Calculated properties

glassy Al25Hf12.5O62.5, Al-site Ir
functional: HSE06
remark: this method missed its lab check; a learned potential made the glass
standard deviation over sites of the vertical level above valence band (charge +2 to +1): 0.30 eV
standard deviation over sites of the vertical level above valence band (charge +1 to +2): 0.36 eV
standard deviation over sites of the vertical level above valence band (charge +1 to 0): 0.25 eV
standard deviation over sites of the vertical level above valence band (charge 0 to +1): 0.20 eV
standard deviation over sites of the vertical level above valence band (charge 0 to -1): 0.78 eV
standard deviation over sites of the vertical level above valence band (charge -1 to 0): 0.17 eV

amorphous Ga2O3, interstitial Ag
functional: HSE06
remark: this method missed its lab check; a learned potential made the glass
standard deviation over sites of the vertical level above valence band (charge +2 to +1): 0.49 eV

glassy Hf33.33O66.67, Hf-site Sc
functional: HSE06
remark: this method missed its lab check; a learned potential made the glass
standard deviation over sites of the vertical level above valence band (charge 0 to -1): 0.34 eV

amorphous Al2O3, Fe on Al's site
functional: HSE06
remark: this method missed its lab check; a learned potential made the glass; only 3 of 6 sites gave a value
standard deviation over sites of the vertical level above valence band (charge 0 to +1): 0.26 eV

melt-quenched amorphous In0.1429Ga0.1429Zn0.1429O0.5714, C dopant on an O site
functional: HSE06
remark: this method missed its lab check; a learned potential made the glass
standard deviation over sites of the vertical level above valence band (charge +1 to +2): 0.41 eV
standard deviation over sites of the vertical level above valence band (charge 0 to +1): 0.35 eV
standard deviation over sites of the vertical level above valence band (charge -1 to 0): 0.53 eV
standard deviation over sites of the vertical level above valence band (charge -2 to -1): 0.22 eV

amorphous AlN, interstitial B
functional: HSE06
remark: this method missed its lab check in oxides; a learned potential made the glass; often inside a band
standard deviation over sites of the vertical level above valence band (charge +1 to +2): 0.24 eV

glassy Si36.36N18.18O45.45, Si-site Bi
functional: HSE06
remark: this method missed its lab check in oxides; a learned potential made the glass; HSE06 spreads holes too much in silica
standard deviation over sites of the vertical level above valence band (charge +1 to 0): 1.13 eV
standard deviation over sites of the vertical level above valence band (charge 0 to -1): 0.69 eV
standard deviation over sites of the vertical level above valence band (charge -2 to -1): 0.76 eV